Computed values

D024 ZrPt3 [P63/mmc], holes by r2SCAN+SOC (remark: The undoped crystal's own electrons and holes change the coefficient by 10 μV/K or more up to 10²⁰ per cm³ at 300 K, up to 10²¹ at 600 K and up to 10²¹ at 900 K, and the second set's often at heavier doping and lower temperature too. Those values, of which some even have their sign reversed, hang on the overlap, and on giving electrons and holes the same relaxation time. HSE06 gives these bands no gap) → Seebeck coefficient at 600 K (doping 1e+18 per cm³) -6 μV/K, Seebeck coefficient at 600 K (doping 1e+19 per cm³) -6 μV/K, Seebeck coefficient at 600 K (doping 1e+20 per cm³) -5 μV/K, Seebeck coefficient at 600 K (doping 1e+21 per cm³) 12 μV/K
monoclinic PdSnSe3 [C2/m], electron transport by r2SCAN+SOC (remark: The undoped crystal's own electrons and holes change the coefficient by 10 μV/K or more up to 10¹⁸ per cm³ at 900 K, and the second set's often at heavier doping and lower temperature too. Those values hang on the gap, and on giving electrons and holes the same relaxation time. r2SCAN usually makes a gap too narrow) → Seebeck coefficient at 600 K (doping 1e+18 per cm³) -537 μV/K, Seebeck coefficient at 600 K (doping 1e+19 per cm³) -342 μV/K, Seebeck coefficient at 600 K (doping 1e+20 per cm³) -164 μV/K, Seebeck coefficient at 600 K (doping 1e+21 per cm³) -75 μV/K
Na2AuAs [Cmcm], holes by HSE06+SOC → Seebeck coefficient at 600 K (doping 1e+18 per cm³) 617 μV/K, Seebeck coefficient at 600 K (doping 1e+19 per cm³) 435 μV/K, Seebeck coefficient at 600 K (doping 1e+20 per cm³) 240 μV/K, Seebeck coefficient at 600 K (doping 1e+21 per cm³) 73 μV/K
Ba4Te2SeS [P2/m], holes by HSE06+SOC → Seebeck coefficient at 600 K (doping 1e+18 per cm³) 549 μV/K, Seebeck coefficient at 600 K (doping 1e+19 per cm³) 355 μV/K, Seebeck coefficient at 600 K (doping 1e+20 per cm³) 187 μV/K, Seebeck coefficient at 600 K (doping 1e+21 per cm³) 85 μV/K
K2Cd2O3 [P21/c], holes by r2SCAN+SOC (remark: The undoped crystal's own electrons and holes change the coefficient by 10 μV/K or more up to 10¹⁸ per cm³ at 900 K, and the second set's often at heavier doping and lower temperature too. Those values hang on the gap, and on giving electrons and holes the same relaxation time. r2SCAN usually makes a gap too narrow. HSE06 gives these bands a gap of 1.93 eV) → Seebeck coefficient at 600 K (doping 1e+18 per cm³) 727 μV/K, Seebeck coefficient at 600 K (doping 1e+19 per cm³) 530 μV/K, Seebeck coefficient at 600 K (doping 1e+20 per cm³) 336 μV/K, Seebeck coefficient at 600 K (doping 1e+21 per cm³) 162 μV/K
antifluorite Mg2Sn, electron transport by r2SCAN+SOC (remark: The undoped crystal's own electrons and holes change the coefficient by 10 μV/K or more up to 10¹⁹ per cm³ at 300 K, up to 10²⁰ at 600 K and up to 10²⁰ at 900 K, and the second set's often at heavier doping and lower temperature too. Those values hang on the gap, and on giving electrons and holes the same relaxation time. r2SCAN usually makes a gap too narrow. HSE06 gives these bands a gap of 0.03 eV) → Seebeck coefficient at 600 K (doping 1e+18 per cm³) -52 μV/K, Seebeck coefficient at 600 K (doping 1e+19 per cm³) -93 μV/K, Seebeck coefficient at 600 K (doping 1e+20 per cm³) -173 μV/K, Seebeck coefficient at 600 K (doping 1e+21 per cm³) -82 μV/K
monoclinic Li2B6O9F2 [Cc], electron transport by r2SCAN+SOC → Seebeck coefficient at 600 K (doping 1e+18 per cm³) -530 μV/K, Seebeck coefficient at 600 K (doping 1e+19 per cm³) -334 μV/K, Seebeck coefficient at 600 K (doping 1e+20 per cm³) -153 μV/K, Seebeck coefficient at 600 K (doping 1e+21 per cm³) -23 μV/K
tetragonal BeSnSb2 [I-42d], electron transport by r2SCAN+SOC (remark: The undoped crystal's own electrons and holes change the coefficient by 10 μV/K or more up to 10¹⁹ per cm³ at 300 K, up to 10¹⁹ at 600 K and up to 10²⁰ at 900 K, and the second set's often at heavier doping and lower temperature too. Those values, of which some even have their sign reversed, hang on the gap, and on giving electrons and holes the same relaxation time. r2SCAN usually makes a gap too narrow. HSE06 gives these bands a gap of 0.37 eV) → Seebeck coefficient at 600 K (doping 1e+18 per cm³) -7 μV/K, Seebeck coefficient at 600 K (doping 1e+19 per cm³) -96 μV/K, Seebeck coefficient at 600 K (doping 1e+20 per cm³) -139 μV/K, Seebeck coefficient at 600 K (doping 1e+21 per cm³) -66 μV/K
monoclinic CaPb2UO6 [P21/c], p-type carriers by HSE06+SOC → Seebeck coefficient at 600 K (doping 1e+18 per cm³) 691 μV/K, Seebeck coefficient at 600 K (doping 1e+19 per cm³) 493 μV/K, Seebeck coefficient at 600 K (doping 1e+20 per cm³) 299 μV/K, Seebeck coefficient at 600 K (doping 1e+21 per cm³) 128 μV/K
perovskite SrHfS3 [Pnma], holes by r2SCAN+SOC → Seebeck coefficient at 600 K (doping 1e+18 per cm³) 593 μV/K, Seebeck coefficient at 600 K (doping 1e+19 per cm³) 397 μV/K, Seebeck coefficient at 600 K (doping 1e+20 per cm³) 218 μV/K, Seebeck coefficient at 600 K (doping 1e+21 per cm³) 105 μV/K
monoclinic YCuMgTe3 [P21/m], electron transport by HSE06+SOC → Seebeck coefficient at 600 K (doping 1e+18 per cm³) -490 μV/K, Seebeck coefficient at 600 K (doping 1e+19 per cm³) -295 μV/K, Seebeck coefficient at 600 K (doping 1e+20 per cm³) -126 μV/K, Seebeck coefficient at 600 K (doping 1e+21 per cm³) -53 μV/K
orthorhombic Ge2TeSe [Pmc21], electron transport by r2SCAN+SOC (remark: The undoped crystal's own electrons and holes change the coefficient by 10 μV/K or more up to 10¹⁹ per cm³ at 600 K and up to 10²⁰ at 900 K, and the second set's often at heavier doping and lower temperature too. Those values, of which some even have their sign reversed, hang on the gap, and on giving electrons and holes the same relaxation time. r2SCAN usually makes a gap too narrow. HSE06 gives these bands a gap of 0.36 eV) → Seebeck coefficient at 600 K (doping 1e+19 per cm³) -236 μV/K, Seebeck coefficient at 600 K (doping 1e+20 per cm³) -171 μV/K, Seebeck coefficient at 600 K (doping 1e+21 per cm³) -68 μV/K
monoclinic CaCuScTe3 [P21/m], electron transport by HSE06+SOC → Seebeck coefficient at 600 K (doping 1e+18 per cm³) -525 μV/K, Seebeck coefficient at 600 K (doping 1e+19 per cm³) -330 μV/K, Seebeck coefficient at 600 K (doping 1e+20 per cm³) -138 μV/K, Seebeck coefficient at 600 K (doping 1e+21 per cm³) -38 μV/K
monoclinic BiTeSe [C2/m], p-type carriers by HSE06+SOC → Seebeck coefficient at 600 K (doping 1e+18 per cm³) 266 μV/K, Seebeck coefficient at 600 K (doping 1e+19 per cm³) 353 μV/K, Seebeck coefficient at 600 K (doping 1e+20 per cm³) 190 μV/K, Seebeck coefficient at 600 K (doping 1e+21 per cm³) 71 μV/K
tetragonal Cs3CdBr5 [I4/mcm], electron transport by r2SCAN+SOC → Seebeck coefficient at 600 K (doping 1e+18 per cm³) -497 μV/K, Seebeck coefficient at 600 K (doping 1e+19 per cm³) -301 μV/K, Seebeck coefficient at 600 K (doping 1e+20 per cm³) -128 μV/K
Lu2Si2O7 [C2/m], electrons by r2SCAN+SOC → Seebeck coefficient at 600 K (doping 1e+18 per cm³) -491 μV/K, Seebeck coefficient at 600 K (doping 1e+19 per cm³) -295 μV/K, Seebeck coefficient at 600 K (doping 1e+20 per cm³) -122 μV/K